Calculations on CaTe2 (space group I4/mcm) with HSE06+SOC yield a Seebeck coefficient S_a of the undoped material at 600 K of -37 uV/K, a Seebeck coefficient S_a of the undoped material at 900 K of -46 uV/K, an intrinsic c-axis thermopower at room temperature of 391 uV/K, an intrinsic c-axis thermopower at 600 K of 242 uV/K and an intrinsic c-axis thermopower at 900 K of 178 uV/K.

With r2SCAN+SOC, we obtain for BiS2 (space group C2/m, No. 12) (remark: The undoped crystal's own electrons and holes change the coefficient by 10 μV/K or more up to 10¹⁸ per cm³ at 900 K, and the second set's often at heavier doping and lower temperature too. Those values hang on the gap, and on giving electrons and holes the same relaxation time. r2SCAN usually makes a gap too narrow. HSE06 gives these bands a gap of 1.47 eV) an intrinsic Seebeck coefficient at 600 K of -316 uV/K and an intrinsic Seebeck coefficient at 900 K of -207 uV/K.